DFT results

Be4TeS3 in P-43m, no. 215 / PBE (remark: doubtful: it includes the strain energy of another functional's geometry) / mixing energy relative to BeTe and BeS in the F-43m structure: 76.63 meV atom⁻¹